Q: What does r2SCAN+U+rVV10 give for CuC5H6O4·H2O in P21/c?
A: The bulk modulus B0 is 25 GPa.

Task: estimate the HSE result for Al5As4Sb in I-4m2 (+1% uniaxial strain along [001]).
Answer: calculated electronic band gap 1.76 eV

Q: What does GGA-PBEsol give for a (110) slab of BaCu4Te2 in Cmmm?
A: The surface energy σ is 0.44 J/m^2.

Task: estimate the PET-MAD-S 1.6+D3(BJ) (machine-learned potential) result for Hg5ZnS4Te2 in P3m1.
Answer: elastic stiffness constant C44 11.66 GPa, Poisson's ratio (Voigt–Reuss–Hill average) 0.379, isotropic aggregate VP 3.104 km s⁻¹, transverse wave speed cT in a polycrystalline solid 1.371 km s⁻¹ and θD^el 152.9 K

Q: What does r2SCAN+rVV10 give for C8H16N2O3 in P-1?
A: The elastic constant C11 is 22.3 GPa, the elastic constant C12 is 11.4 GPa, the elastic constant C13 is 13.1 GPa, the elastic constant C22 is 38.0 GPa, the elastic constant C23 is 11.7 GPa and the elastic constant C33 is 27.5 GPa.

Task: estimate the r²SCAN result for ZrCoCuAl in F-43m.
Answer: interband imaginary permittivity ε″ at 3 eV 12 and interband imaginary permittivity ε″ at 5 eV 13

Task: estimate the r²SCAN result for VCu3Zn2 in P4/mmm.
Answer: number of electrons in occupied 3d states per V atom 4.0, mean energy of the filled vanadium 3d states measured from the Fermi level -1.46 eV, number of electrons in occupied 3d states per Cu atom 9.8, mean energy of the filled copper 3d states measured from the Fermi level -3.32 eV, number of electrons in occupied 3d states per Zn atom 10 and mean energy of the filled zinc 3d states measured from the Fermi level -7.80 eV

Q: What does r²SCAN give for NbPd6Zn in P4/mmm?
A: The elastic constant C11 is 254 GPa, the elastic constant C12 is 162 GPa, the elastic constant C13 is 154 GPa, the elastic constant C33 is 241 GPa, the elastic constant C44 is 103 GPa and the elastic constant C66 is 98.7 GPa.

Q: What does r2SCAN+U give for Ni3ZrO5 in P21/c?
A: The average volume per atom is 10.5 Å³ per atom.

Q: What does r2SCAN + spin-orbit coupling give for Cr23C6-type Fe23B6 in Fm-3m?
A: The spin magnetization is 2.22 T.
In experiments on Fe23B6 (Fm-3m), the saturation magnetisation is 1.7 T (298 K).

Q: What does r²SCAN give for Au8Ga3 in Cmmm?
A: The formation energy from the elements is -0.06 eV atom⁻¹.

Q: What does r²SCAN give for MnCu14Au in Amm2?
A: The ⟨q_Bader⟩(Mn) is 0.77 e, the ⟨q_Bader⟩(Cu) is 0.00 e and the ⟨q_Bader⟩(Au) is -0.75 e.